Calculated properties

- C2/m Ga2O3(100) on Fd-3m ZnRh2O4(100): r2SCAN+rVV10 work of separation 1.38 J m-2, minimum interfacial distance 1.95 angstrom, interface dipole potential 0.21 eV
- Pnma HfSi(110) on R-3m Ti5Al2C3(0001): r2SCAN+rVV10 work of separation 3.52 J m-2, minimum interfacial distance 2.58 angstrom, contact potential difference V_CPD -1.01 eV
- film of cubic TiN(100) on tetragonal Ba2ZnN2(001): r2SCAN+rVV10 (remark: this method failed a lab check: work of separation) work of separation 1.45 J m-2
- film of hexagonal CaIn2P2(0001) on orthorhombic Pb3O4(110): r2SCAN+rVV10 work of separation 1.07 J m-2, minimum interfacial distance 2.07 angstrom, interface dipole potential 0.349 eV
- Fm-3m CoSi2(110) on P4/mbm Nb3B2(110): r2SCAN+rVV10 work of separation 4.59 J m-2, minimum interfacial distance 2.55 angstrom, contact potential difference V_CPD 0.331 eV
- film of monoclinic CaTiSiO5(100) on trigonal CaCd2Sb2(10-11): r2SCAN+rVV10 work of separation 0.630 J m-2, minimum interfacial distance 2.27 angstrom
- film of orthorhombic Si2CN4(100) on cubic CsBr(110): r2SCAN+rVV10 work of separation 0.352 J m-2, minimum interfacial distance 2.36 angstrom, interface dipole potential 1.09 eV
- P3121 AlPO4(10-10) on P42/mnm Bi2MgO6(101): r2SCAN+rVV10 work of separation 1.10 J m-2, minimum interfacial distance 1.75 angstrom, interface dipole potential -0.751 eV
- film of cubic NaBr(100) on tetragonal CuInSe2(110), fit 3: r2SCAN+rVV10 work of separation 0.198 J m-2, minimum interfacial distance 2.84 angstrom, interface dipole potential -0.781 eV
- C2/m CuAl(001) on Fm-3m SrSe(100): r2SCAN+rVV10 (remark: this method failed a lab check: work of separation) work of separation 1.00 J m-2
- Fm-3m Pt(100) on C2/m In2Si2O7(110): r2SCAN+rVV10 (remark: this method failed a lab check: work of separation) work of separation 1.40 J m-2
- film of orthorhombic LaYO3(110) on tetragonal MgSiAs2(100): r2SCAN+rVV10 work of separation 2.17 J m-2, minimum interfacial distance 1.66 angstrom, interface dipole potential -2.78 eV